DFT results

As4 Cu2 Mg2 Sr3 [P$\bar{3}$m1, trigonal], vacancy on the arsenic sublattice, 2d position, fractional coordinates 1/3, 2/3, 0.61, growth conditions that best promote this defect; r2SCAN with HSE06 band edges; formation energy at the VBM for charge state +1: 1.88 eV; formation energy at the VBM for charge state 0: 2.74 eV
MgMnN2 [R-3m]; r2SCAN and HSE06; ν of the strongest IR band: 455 cm⁻¹; IR intensity of the most intense mode: 4785 km/mol; total infrared intensity: 5981 km/mol; highest longitudinal-optic (LO) polar mode frequency: 717 cm⁻¹